Computed values

a-SiO2/largely crystalline HfO2 with a dipole layer of mixed oxide, 75% Sr plus 25% Mo
functional: DFT (r2SCAN)
remark: a learned potential made the glass
gate threshold voltage shift: -0.851 V
extra thickness: 2.967 Å
energy difference ΔE per cation relative to the parent oxide crystal: -1.025 eV

a-SiO2/largely crystalline HfO2 with a dipole layer of mixed oxide, 50% Sc plus 50% Zr
functional: DFT (r2SCAN)
remark: a learned potential made the glass
gate threshold voltage shift: -0.010 V
extra thickness: 2.404 Å
energy difference ΔE per cation relative to the parent oxide crystal: 0.339 eV

a-SiO2/largely crystalline HfO2 with a dipole layer of mixed oxide, 75% Al plus 25% Ac
functional: DFT (r2SCAN)
remark: a learned potential made the glass
gate threshold voltage shift: -0.082 V
extra thickness: 2.265 Å
energy difference ΔE per cation relative to the parent oxide crystal: 0.017 eV